Simulation summary

We ran r2SCAN shifted to the HSE06 gap on breathing pyrochlore Cr<sub>4</sub>GaCuS<sub>8</sub> and found that its direct-transition absorption coefficient α(589 nm) is 1.9 per μm and its η<sub>max</sub> of an ideal 0.5 μm thick solar cell (direct transitions only) is 24.1 %.
We ran PET-MAD-S 1.6+D3(BJ) (machine-learned potential) on Sn<sub>3</sub>Rh<sub>3</sub>Zr<sub>3</sub>Li<sub>2</sub>Na in #44 and found that its lowest optical phonon frequency at Γ (imaginary shown as negative) is 78.90 cm-1.
We ran DFT (r2SCAN) on a self-trapped hole polaron in YLa<sub>3</sub>O<sub>6</sub> in #148 and found that its polaron self-trapping energy is 0.47 eV, its energy level above the valence band maximum is 1.17 eV and its lattice deformation energy is 0.70 eV.
When In<sub>2</sub>GaB<sub>2</sub>N<sub>5</sub> in #8 is calculated with DFT (r2SCAN), the average bond length from In to its 4 closest atoms is 2.131 Å.
When TaFe2S4 in Cm (on the lattice of VFe2S4) is calculated with DFT (r2SCAN) (remark: doubtful: the cells may be in different spin or electronic states, so their differences needn't come from the stated change), the mean nearest-neighbour distance is 2.241 Å and the Ta-site bond length averaged over the 9 nearest neighbours is 2.541 Å.
We ran r2SCAN+rVV10 on Tl2SbF5 in Cmcm and found that its calculated electronic band gap is 3.74 eV.
When a (3 3 1) slab of vacancy-ordered double perovskite cesium hexaiodohafnate (outermost layer 2 I (out of CsI<sub>3</sub>), subsurface CsI (out of CsI<sub>3</sub>) and Hf, from the bulk band edges) is calculated with r2SCAN+rVV10, the surface ionization potential is 6.07 eV.
When ordered Ga<sub>0.2</sub>Al<sub>0.8</sub>N in #71 (-1.5% uniaxial strain along [010]) is calculated with DFT (r2SCAN), the cell length a is 2.894 Å, the b-axis length is 4.013 Å, the c-axis length is 14.48 Å, the ρ<sub>calc</sub> is 4.890 g/cc, the mean nearest-neighbour distance is 2.007 Å and the shortest center-to-vertex distance in the Ga coordination polyhedron is 2.007 Å.